{"formula": "Al2AsBP2", "sg": "I-4m2", "xc": "PBEsol", "unit cell volume [Å³]": 215.4, "number of formula units Z": 2, "volume per atom [Å³]": 17.95}
{"formula": "AgFPbSe", "sg": "P4/nmm", "xc": "r2SCAN", "unit cell volume [Å³]": 162.2, "number of formula units Z": 2}
{"formula": "MoNb", "sg": "Amm2", "xc": "r2SCAN", "unit cell volume [Å³]": 266.4, "number of atoms in the cell": 16}
{"formula": "InN7Sc6", "sg": "C2/m", "xc": "r2SCAN+rVV10", "unit cell volume [Å³]": 321.7, "number of atoms in the cell": 28, "volume per atom [Å³]": 11.49}
{"formula": "Cs4KReO6", "sg": "C2/m", "xc": "r2SCAN", "unit cell volume [Å³]": 503.0, "number of formula units Z": 2}
{"formula": "chalcopyrite AlCuS2", "sg": "I-42d", "xc": "MACE-MPA-0 (machine-learned potential)", "unit cell volume [Å³]": 301.2, "number of atoms in the cell": 16}
{"formula": "Ga3InO6", "sg": "Cm", "xc": "SevenNet-0 (machine-learned potential)", "unit cell volume [Å³]": 237.9, "number of formula units Z": 2}
{"formula": "Pd2HfGa", "sg": "Fm-3m", "xc": "r2SCAN+rVV10", "unit cell volume (Z = 4) [Å³]": 255.8}
{"formula": "AlAuY4Zn2", "sg": "R-3m", "xc": "r2SCAN+D3(BJ)", "unit cell volume (hexagonal axes) [Å³]": 541.3, "number of formula units Z": 3}
{"formula": "elpasolite Cs2F6NaY", "xc": "PBEsol", "unit cell volume (Z = 4) [Å³]": 727.7}
{"formula": "AlAs3In2", "sg": "Imm2", "xc": "PET-OMat-S (machine-learned potential)", "unit cell volume (12 atoms) [Å³]": 328.6}
{"formula": "As4Ir3Os3Sr", "sg": "P-6m2", "xc": "PBE", "unit cell volume (11 atoms) [Å³]": 178.5, "volume per atom [Å³]": 16.23}